First-principles data

Calculations on Th2Zn17-type Co17Y2 with r2SCAN yield a calculated density of 8.21 g/cm3. Experiment gives Co17Y2 (Th2Ni17 type, P63/mmc) a density of 8.003 g/cm³ (X-ray density).

With rev-vdW-DF2, we obtain for PbSiC2 [Pmm2] (at 1 GPa) (remark: doubtful) a mean Fermi velocity ⟨vF⟩ of 7.155 10⁵ m/s.

Calculations on HgTe [F-43m] with r2SCAN+SOC (remark: The undoped crystal's own electrons and holes change the coefficient by 10 μV/K or more up to 10¹⁹ per cm³ at 300 K, up to 10¹⁹ at 600 K and up to 10²⁰ at 900 K, and the second set's often at heavier doping and lower temperature too. Those values, of which some even have their sign reversed, hang on the gap, and on giving electrons and holes the same relaxation time. r2SCAN can close a real gap. HSE06 gives these bands no gap) yield an undoped Seebeck coefficient at room temperature in the density-of-states scattering model of -97 uV/K, an undoped Seebeck coefficient at 600 K in the density-of-states scattering model of -88 uV/K and an undoped Seebeck coefficient at 900 K in the density-of-states scattering model of -79 uV/K.

With HSE06+SOC, we obtain for electrons as charge carriers in PbBi6O20P4 [P-1] a maximum power factor divided by relaxation time at room temperature of 7.0 ×10¹⁰ W/(m K² s), a maximum power factor divided by relaxation time at 600 K of 11 ×10¹⁰ W/(m K² s) and a maximum power factor divided by relaxation time at 900 K of 12 ×10¹⁰ W/(m K² s).

With r2SCAN, we obtain for AlZn5Cu6 [Cmmm] a luminous transmittance T_lum for a 10 nm thin film of 57 %, a bandwidth of hyperbolic dispersion of 0.00 eV and an average imaginary part of the interband relative permittivity (800–2500 nm) of 4.8.

With HSE06+SOC, we obtain for electrons as charge carriers in HfAsO4F [C2/m] a maximum power factor divided by relaxation time at room temperature of 9.7 ×10¹⁰ W/(m K² s), a maximum power factor divided by relaxation time at 600 K of 23 ×10¹⁰ W/(m K² s) and a maximum power factor divided by relaxation time at 900 K of 32 ×10¹⁰ W/(m K² s).

Calculations on ordered Ga0.75Al0.25P [P-43m] with r2SCAN yield a shear modulus of elasticity of 56 GPa and an E of 139 GPa.

Calculations on Ir7Ti [Fm-3m] with r2SCAN+SOC yield a mean atomic volume of 14.2 Å³/atom.

Calculations on perovskite TiSmO3 with HSE06 (remark: 4f levels left out) yield a calculated smallest direct gap of 2.00 eV.

Calculations on VTi2Mg3N6 [C2/m] with r2SCAN yield a shear modulus of elasticity of 142 GPa and an E of 350 GPa.

With r2SCAN, we obtain for Ga6PtHf [R-3m] a density of states within about 0.4 eV of the Fermi energy of 0.286 states/eV per atom.

Calculations on a nitrogen interstitial (N_i) in a-AlNO (atomic ratio Al:N:O = 42.9:14.3:42.9) with HSE06 (remark: this method missed its lab check in oxides; a learned potential made the glass; often inside a band) yield a site-to-site standard deviation of the vertical transition level (-2 → -3) relative to the valence band maximum of 0.44 eV.